Computed values

- tetragonal AgHfTa in P4/nmm, #129: r2SCAN cell volume per atom 18.8 Å^3/atom
- orthorhombic KO5OsSr2 in Immm, #71: r2SCAN Sr quadrupolar coupling constant C_Q (absolute value) 34.2 MHz, highest-frequency Sr NQR line 5.58 MHz
- Na2Cu2ZrSe4 in C2/m: r2SCAN optical absorption per unit volume of a small spherical particle in water between 400 and 700 nm 14 μm²/μm³, optical absorption per unit volume of a small spherical particle in water between 700 and 1350 nm 1.5 μm²/μm³
- tetragonal AcCd2NaO4 in I4/mmm, #139: HSE06 computed band-gap energy 1.15 eV